DFT (PBEsol) gives C8 La8 Sb1 Zn7 in Cm, monoclinic a magnetic moment per formula unit of 0.00 μB. r2SCAN meta-GGA gives Mg2 P4 Pb1 Sn1 in I4̄, tetragonal a magnetic moment per formula unit of 0.00 μB. r2SCAN meta-GGA gives MgZnCl4 in I41cd a magnetic moment of 0.00 μB/formula unit. r2SCAN+rVV10 gives Mg3 Te4 Zn1 in I4̄2m, tetragonal a total spin moment of 0.00 μB/formula unit. r2SCAN meta-GGA predicts that As2 Cu1 Lu1 in P4/nmm, tetragonal has a total magnetic moment of 0.00 μB per formula unit. r2SCAN meta-GGA gives Mn1 Ru3 V2 in P4/mmm, tetragonal a total magnetic moment per formula unit of 0.00 μB. r2SCAN meta-GGA gives Ge1 O4 Zr1 in I4₁/amd, tetragonal a net moment per formula unit of 0.00 μB. r2SCAN+rVV10 gives K1 P1 S3 in R3m, rhombohedral a total spin moment of 0.00 μB/formula unit. r2SCAN meta-GGA predicts that Al1 O4 V1 in P3₁21, trigonal has a magnetic moment of 0.00 μB/formula unit. r2SCAN+rVV10 predicts that CsInSBr2 in P21/c has a total magnetic moment per formula unit of 0.00 μB. PBEsol+SOC predicts that B12 Pu1 in Fm3̄m, cubic (remark: other calculations of this phase find no net moment) has a magnetic moment of 3.69 μB/formula unit. r2SCAN meta-GGA gives Ba1 In2 Pt1 in Cmcm, orthorhombic a magnetic moment per formula unit of 0.00 μB. DFT (PBE) predicts that LaTiAl2O6 in R32 (remark: another spin order may be lower) has a total magnetic moment per formula unit of 1.0 μB. r2SCAN+U predicts that Cs1 Mo4 O28 P7 in P1̄, triclinic has a total magnetic moment of 0.00 μB/formula unit. r2SCAN meta-GGA gives Na3GdO2(O2) in P63/mmc a magnetic moment of 0.00 μB per formula unit. DFT (PBE) gives Co4N in P-43m (remark: another spin order may be lower) a magnetic moment of 3.65 μB per formula unit.